First-principles data

Fm-3m Au(111) on R-3 CaPdF6(01-12)
functional: r2SCAN+rVV10
minimum distance across the interface d_min: 2.40 angstrom
interfacial dipole: -1.44 eV

Na3MnF6 (space group P21/c)
functional: r2SCAN+U and HSE06
highest polar LO phonon frequency: 640 cm-1

Zn2IrNb (space group F-43m)
functional: r2SCAN
⟨q_Bader⟩(Nb): 1.22 e
⟨q_Bader⟩(Ir): -1.59 e
⟨q_Bader⟩(Zn): 0.18 e

Mg2La(0001) surface (space group P63/mmc), outermost layer a half-occupied layer of La, subsurface Mg and, on the other side, outermost layer a half-occupied layer of La, subsurface 3 Mg
functional: r2SCAN
mean surface energy γ: 0.92 J/m2
mean surface stress (fxx + fyy)/2 (tension positive): 0.5 N/m

Au2KAs (space group I-42d)
functional: r2SCAN
electron effective mass m*: 0.28 m0

InAuZr (space group F-43m)
functional: r2SCAN
remark: signs depend on the cell's orientation
d14 coefficient: 3.9 pC/N

LaPtGe3 (space group I4mm)
functional: HSE12s
lowest Γ-point phonon frequency excluding acoustic modes (imaginary reported as negative): 79.64 cm-1

Ta2CN (space group P4/mmm), C 1s core level, reference: graphite, in space group 194
functional: r2SCAN
EB referred to the Fermi level: 283.16 eV
core-level shift: -1.24 eV
core-level shift in the initial-state approximation: -0.03 eV
final-state contribution to the core-level shift: -1.21 eV

MnNi2Cl6 (space group C2/m)
functional: r2SCAN+U+rVV10
in-plane electron effective mass: 4.4 m0
n-type DOS effective mass: 13 m0
effective density of states in the conduction band at 300 K: 1.2e+21 per cm³
CB1–CB2 separation within the CBM spin channel: 0.00 eV
effective mass (holes): 2.6 m0
in-plane hole effective mass: 1.7 m0

C4H6CdClN2O4P (space group P-1)
functional: r2SCAN+rVV10
formation energy from the elements: -0.77 eV atom⁻¹

Np2H2SeS (space group P-3m1)
functional: r2SCAN
occupied Se 4p band centre relative to the VBM: -3.34 eV
occupation n_3p per S atom: 4.5
occupied S 3p band centre relative to the VBM: -3.57 eV

HfRu(100) [Pm-3m]/BaSe3(001) [P-421m]
functional: r2SCAN+rVV10
minimum distance across the interface d_min: 2.63 angstrom
interfacial dipole: -0.47 eV